DFT results

## monoclinic Zr₆C₅O [#12]
PBEsol results
mean atomic volume: 12.6 Å³ per atom

## tetragonal HfNbAl₂ [#123]
r²SCAN results
Hf 5d orbital occupancy per atom: 3.2
occupied Hf 5d band center relative to the Fermi level: -2.15 eV
Nb 4d orbital occupancy per atom: 4.4
occupied Nb 4d band center relative to the Fermi level: -2.01 eV
Al 3p orbital occupancy per atom: 2.2
occupied Al 3p band center relative to the Fermi level: -3.13 eV

## P6/mmm YSi2(11-20) on R3m InSe(0001)
r2SCAN+rVV10 with HSE06 band edges results
remark: this method failed a lab check: a barrier's change between two metals on one substrate
Schottky barrier height for electrons: -0.434 eV
Schottky barrier height for holes: 1.56 eV

## orthorhombic Ga₄As₃Bi [#38]
vdW-DF-cx results
mean atomic volume: 25.8 Å³ per atom

## cubic BaSrMgWO₆ [#216]
r²SCAN results
B/G: 1.61
P-wave velocity VP: 6.13 km/s
transverse sound velocity: 3.58 km/s
Debye velocity: 3.97 km/s
ΘD: 504 K
amorphous limit of the lattice thermal conductivity: 1.3 W/m·K

## orthorhombic Na₂AgSb [#63]
HSE06 results
electronic part of the relative permittivity (εel): 9.93
index of refraction: 3.15
optical anisotropy Δn: 0.784
sub-bandgap reflectance: 0.268
high-frequency polarizability α∞: 18.4 Å³ per formula unit

## hexagonal Y₂Ge₃O₉ [#176]
r²SCAN results
electronic part of the relative permittivity (εel): 3.16
min ω_opt(Γ): 37 cm^-1
highest optical phonon frequency for q → 0 including the nonanalytic term: 956 cm^-1

## monoclinic Ba₂GeS₄ [#11], holes in the valence band
HSE06 + spin-orbit coupling results
peak thermoelectric power factor per relaxation time at 300 K: 11 ×10¹⁰ W/(m K² s)

## GdMn2O5 [Pbam], 155Gd Mössbauer spectrum
r²SCAN results
isomer shift δ at the Gd site referred to a source embedded in SmPd₃: 0.55 mm/s
Mössbauer quadrupole coupling of gadolinium: 5.10 mm/s
electric field gradient Vzz at Gd: 11.6 ×10²¹ V/m²

## tetragonal silver aluminum telluride [#122]
an optimally tuned hybrid (PBE-based) results
optimally tuned short-range exact-exchange fraction: 34.7 %
quadratic spread of the Wannier function used to tune the functional: 3.22 Å²

## rhombohedral Rb₄CdBr₆ [#167], (112̄0) surface, 2 Rb termination above 2 Br, from the bulk band edges
r2SCAN+rVV10 results
surface electron affinity (EA): 2.03 eV

## tetragonal LaIrAs [#109], +1% biaxial strain in the (100) plane
PBEsol results
mean atomic volume: 21.7 Å³ per atom

## hexagonal Ba₄PtCuZn₂ [#187], (0001) surface, Ba termination above PtZn
r2SCAN+rVV10 results
work function φ: 2.58 eV

## A-lanthanum oxide, N substituting for O adjacent to Hf substituting for La (N_O–Hf_La)
r²SCAN results
binding energy of the complex (Hf_La• + N_O′ ⇌ (Hf_La-N_O)×, > 0 is attractive): 0.50 eV

## tetragonal C₃₃H₂₀ [#82]
r2SCAN+rVV10 results
energy above hull (E_hull): 337 meV/atom
E_coh: 5.47 eV atom⁻¹
crystal density: 1.24 g/cm^3

## hexagonal YNiP [#194], (0001) surface, half a plane of Y termination above NiP
r²SCAN results
surface energy γ: 1.95 J/m2

## cubic magnesium iron hydride [#225], +2.25% shear strain between [110] and [001]
r²SCAN results
energy relative to the unstrained structure: 0.730 meV/atom
τ_shear: 1.453 GPa

## monoclinic ordered CuGaTe₁.₅S₀.₅ [#5]
AMSET without the carriers' screening of phonons (r2SCAN's bands fitted to HSE06's, with spin-orbit coupling) results
AMSET hole drift mobility at T = 600 K: 55 cm2/V·s
peak thermoelectric power factor (PF) for holes calculated with AMSET at 600 K: 24.3 μW/(cm K²)
Seebeck coefficient calculated with AMSET at 600 K and a hole concentration of 10¹⁹ cm⁻³: 380 uV/K
maximum p-type thermoelectric figure of merit at 600 K (assumed κL): 0.81
AMSET hole mobility along the second-best axis at 600 K: 53 cm2/V·s
hole POP scattering rate at 600 K (undoped crystal): 47.4 per ps

## Cs2RbPuO5 [Immm]
r2SCAN+U results
mean atomic volume: 21.3 Å³ per atom

## orthorhombic Y₃RhPd₂ [#65]
r²SCAN results
Y 4d orbital occupancy per atom: 2.0
occupied Y 4d band center relative to the Fermi level: -2.50 eV
Rh 4d orbital occupancy per atom: 8.4
occupied Rh 4d band center relative to the Fermi level: -2.42 eV
Pd 4d orbital occupancy per atom: 9.3
occupied Pd 4d band center relative to the Fermi level: -3.45 eV

## orthorhombic LiMnPaS₄ [#74]
HSE06 results
calculated Eg^dir: 2.00 eV
calculated band gap with SOC: 1.83 eV

## monoclinic Y₂Te [#12]
r2SCAN+rVV10 results
logarithmic volume derivative of the magnetic moment: 2.31
bulk modulus of elasticity: 57.6 GPa

## cubic NbVWMo [#216]
r²SCAN results
lightness (L*): 80
a*: -1
CIELAB b*: 0.00
CIE 1976 a,b chroma: 1

## orthorhombic Sc₂ZrTaReOs₃ [#25]
r²SCAN results
shear modulus μ: 100 GPa
E-modulus: 259 GPa

## orthorhombic WRu₃ [#25]
r²SCAN results
bulk modulus K: 331 GPa

## trigonal CsLiReCl₆ [#149]
r2SCAN+rVV10 results
average QTAIM charge of Cs: 0.90 e
average QTAIM charge of Li: 0.91 e
average QTAIM charge of Re: 1.85 e
average QTAIM charge of Cl: -0.61 e

## hexagonal Y₃CuSiS₇ [#173]
r²SCAN results
r.m.s. amplitude of thermal vibration of S along the c-axis at T = 298 K: 0.089 Å
root mean square atomic displacement (S, ⊥ c, 298 K): 0.084 Å

## orthorhombic TaW₂Mo [#71], neutral W antisite on the Ta site (W_Ta), 36-atom cell, from the pure elements
r2SCAN+SOC results
remark: doubtful: it includes the strain energy of another functional's geometry
formation energy: 0.38 eV

## monoclinic ordered Mg₀.₇Zn₀.₃ [#12]
r²SCAN results
Zn 3d orbital occupancy per atom: 10
occupied Zn 3d band center relative to the Fermi level: -7.60 eV

## washing soda (Na₂CO₃·10H₂O)
r2SCAN+rVV10 results
energy above hull (E_hull): 0.0 meV/atom
E_coh: 3.82 eV atom⁻¹
crystal density: 1.56 g/cm^3
measured: density 1.44 g/cm³ (298 K)

## monoclinic BaSrCaWO₆ [#8]
HISS+SOC results
calculated E_gap: 5.33 eV

## wurtzite gallium phosphide [#186], S substituting for P (S_P), in the growth that favours it most
r2SCAN with HSE06 band edges results
remark: further charges may be stable
formation energy in the +1 charge state with the Fermi level at the valence band maximum: -0.48 eV
formation energy in the -1 charge state with the Fermi level at the valence band maximum: 3.74 eV